r2SCAN with HSE06 band edges gives K<sub>Ba</sub> in 6H-perovskite Ba<sub>3</sub>MgSb<sub>2</sub>O<sub>9</sub> (Wyckoff 4f, x = 1/3, y = 2/3, z = 0.09) (remark: further charges may be stable) a zero phonon line (electron capture at charge 0) of 4.04 eV, a relaxation energy (electron capture at charge 0) of 1.12 eV, a mean phonon energy (electron capture at charge 0) of 51 meV, a lower bound on the Huang Rhys factor (electron capture at charge 0) of 22.1, a classical barrier to nonradiative capture (electron capture at charge 0) of 1.89 eV and an emission peak if radiative (electron capture at charge 0) of 2.92 eV.
r2SCANh gives LaTa<sub>7</sub>O<sub>19</sub> (lanthanum heptatantalate) (space group P-6c2) a formation energy of -3.23 eV per atom.
r2SCAN+U and HSE06 predicts that BaNiRuO6 (space group C2) (remark: has imaginary modes) has an electronic permittivity of 6.51, a refractive index of 2.55, a birefringence of 0.941, a reflectance below the gap of 0.191, an electronic polarisability of 19.7 Å³ per formula unit and a highest polar longitudinal frequency of 746 cm-1.
PET-OMAD-S (machine-learned potential) predicts that Ti<sub>2</sub>MoGe<sub>2</sub>Si<sub>4</sub> (space group C222) (ε<sub>biax</sub> = +1.5% in the (100) plane) has a volume of 14.4 Å³ per atom.
r²SCAN predicts that AgBi<sub>2</sub>ScS<sub>5</sub> (space group Cmc2<sub>1</sub>) has an electron density of states mass of 0.35 m_e, an effective density of conduction states at 300 K of 5.1e+18 per cm³, a distance to the next conduction band of 0.34 eV, a hole mass of 1.9 m_e, a hole density of states mass of 2.2 m_e and an effective density of valence states at 300 K of 8.1e+19 per cm³.
r2SCAN+U gives WOF<sub>3</sub> (space group P2<sub>1</sub>2<sub>1</sub>2<sub>1</sub>) an electron effective mass of 1.40 electron masses.
r2SCAN+U predicts that Mn<sub>2</sub>O<sub>3</sub>F (space group Amm2) (evaluated at temperature T = 600 K) has a lattice thermal conductivity within one 100 nm grain (a) of 14 W/(m K), a lattice thermal conductivity within one 100 nm grain (b) of 8.9 W/(m K) and a lattice thermal conductivity within one 100 nm grain (c) of 2.2 W/(m K).
HSE06 predicts that Cs<sub>3</sub>PdBr<sub>5</sub> (space group P4/mbm) has a calculated band gap of 2.89 eV.
r²SCAN gives SrCoZn<sub>11</sub> (space group C2/m) a field gradient Vzz (Sr) of 3.79 ×10²¹ V/m², a field gradient's asymmetry (Sr) of 0.87, a quadrupole coupling size (Sr) of 27.9 MHz, a highest NQR line (Sr) of 4.36 MHz, a field gradient Vzz (Co) of 2.58 ×10²¹ V/m² and a field gradient's asymmetry (Co) of 0.04.
r²SCAN gives Y3Pd12Sn (space group P4/mmm) a volume of 16.9 Å³ per atom.
r2SCAN+rVV10 with HSE06 band edges gives a CdCl<sub>2</sub>/MoTe<sub>2</sub> heterobilayer (remark: this method failed a lab check: barrier for holes) a hole barrier from the lower sheet into the upper of 3.86 eV.
r2SCAN+rVV10 predicts that Li<sub>3</sub>PmHo<sub>2</sub>Te<sub>6</sub> (space group C2/m) (remark: 4f levels left out) has an energy above hull of 0.0 meV/atom, a density of 6.11 g/cm³ and a formation energy with spin-orbit coupling of -1.507 eV/atom.
r²SCAN predicts that PbLaKSeTe<sub>2</sub> (space group Cmcm) has a density of 5.209 g/cm³, a mean distance to the nearest neighbour of 3.105 Å, a lattice constant a of 5.174 Å, a lattice constant b of 15.28 Å, a lattice constant c of 11.61 Å and a mean distance from the K site to its 4 nearest neighbours of 3.716 Å.
HSE06 predicts that MgCdSnS3 (space group P3m1) (+0.5% biaxial strain in the (11-20) plane) has a lowest optical phonon at the zone centre (negative if imaginary) of 52.39 cm⁻¹.
r2SCAN+rVV10 predicts that Cs<sub>3</sub>Sn<sub>2</sub>Br<sub>7</sub> (space group I4/mmm) has a shear modulus of 7.3 GPa, a Young's modulus of 19.3 GPa, a Poisson ratio of 0.33, a density of 4.08 g/cm³, a hydrostatic bulk modulus of 18.7 GPa and a universal anisotropy index of 4.2.
r²SCAN gives Y<sub>2</sub>Ir<sub>5</sub>B<sub>4</sub> (space group Fmmm) an electrons per atom (filled shells, Y 4d) of 2.0, a band centre from the Fermi level (filled shells, Y 4d) of -3.48 eV, an electrons per atom (filled shells, Ir 5d) of 7.8, a band centre from the Fermi level (filled shells, Ir 5d) of -4.24 eV, an electrons per atom (filled shells, B 2p) of 2.5 and a band centre from the Fermi level (filled shells, B 2p) of -5.15 eV.
r2SCAN+rVV10 gives C24H18BrCo2KO8 (space group P-1) a volume of 10.1 Å³ per atom.
r²SCAN gives Ta<sub>4</sub>SnGeC<sub>2</sub> (space group P-6m2) a states at the Fermi level per eV per atom of its element (Ta 5d) of 0.52, a states at the Fermi level per eV per atom of its element (Sn 5s) of 0.039, a states at the Fermi level per eV per atom of its element (Sn 5p) of 0.19, a states at the Fermi level per eV per atom of its element (Ge 4s) of 0.028, a states at the Fermi level per eV per atom of its element (Ge 4p) of 0.14 and a states at the Fermi level per eV per atom of its element (C 2p) of 0.091.
r2SCAN+rVV10 shifted to the HSE06 gap predicts that C7H6O3S (space group P21/c) has an onset of direct absorption at 1 per μm of 3.41 eV, a calculated onset above band gap of 0.01 eV, an onset of direct absorption at 10 per μm of 3.46 eV, a direct absorption at 589 nm of 0.00 per μm and an efficiency of an ideal solar cell 0.5 μm thick by direct absorption of 1.6 %.
r2SCAN+rVV10 predicts that tetragonal BaTiO<sub>3</sub>(100) covered by chalcopyrite AgInTe<sub>2</sub>(001) has a work of separation of 0.359 J/m², a shortest distance across of 2.13 Å and an interface dipole of 2.74 eV.
r2SCAN+U+rVV10 gives Fr<sub>2</sub>VCl<sub>6</sub> (space group I4/mmm) a mean phonon frequency (Fr) of 46 cm-1, a mean phonon frequency (V) of 242 cm-1 and a mean phonon frequency (Cl) of 167 cm-1.
r2SCAN+rVV10 predicts that TaNbCSe<sub>2</sub> (space group P3m1) has an interband ε2 (3 eV) of 13 and an interband ε2 (5 eV) of 11.
r²SCAN predicts that Ac<sub>2</sub>BiIrO<sub>8</sub> (space group P-1) has a field gradient Vzz (Bi) of 48.6 ×10²¹ V/m², a field gradient's asymmetry (Bi) of 0.65, a quadrupole coupling size (Bi) of 496 MHz, a highest NQR line (Bi) of 79.7 MHz, a field gradient Vzz (Ac) of 19.2 ×10²¹ V/m² and a field gradient's asymmetry (Ac) of 0.59.
r2SCAN+U+rVV10 gives Sn2MoF8 (space group P-1) a magnetic moment of 0.18 μB per atom.
r²SCAN gives Ta8Nb (space group I4/mmm) a formation energy of 0.00 eV per atom.
r2SCAN+rVV10 shifted to the HSE06 gap gives CsSmGeSe<sub>4</sub> (space group P2<sub>1</sub>2<sub>1</sub>2<sub>1</sub>) a refractive index at 589 nm (along a) of 2.60, a refractive index at 589 nm (along b) of 2.58 and a refractive index at 589 nm (along c) of 2.43.
r2SCAN+U gives Ti4O5 (space group I4/m) a rms displacement along one axis at 0 K (Ti) of 0.039 Å and a rms displacement along one axis at 0 K (O) of 0.052 Å.
r²SCAN gives TiTa2P (space group Cmcm) a reflectance (450 nm) of 50 %, a reflectance (550 nm) of 52 %, a reflectance (633 nm) of 54 % and a reflectance (650 nm) of 54 %.
r2SCAN+rVV10 predicts that Fm-3m PbS(100) on Pbam PbZrO3(001) has a work of separation of 1.27 J/m², a shortest distance across of 2.62 Å and an interface dipole of 0.29 eV.
r2SCAN+rVV10 with HSE06 band edges predicts that the cubic ZrRh<sub>3</sub>(100)/γ-Bi<sub>2</sub>MoO<sub>6</sub>(110) contact (remark: this method failed a lab check: a barrier's change between two metals on one substrate) has an electron barrier of 0.30 eV and a hole barrier of 2.75 eV.
r2SCAN+rVV10 predicts that Pd<sub>3</sub>Te<sub>8</sub> (space group R-3) has an elastic constant (C15) of -3.5 GPa.
r2SCAN+U gives YPtCrO5 (space group P-1) (remark: the magnetic order is undecided) a largest atomic moment of 2.35 μB, a magnetisation of 0.10 T and a lead of parallel spins over the best other order of -24 meV per magnetic atom.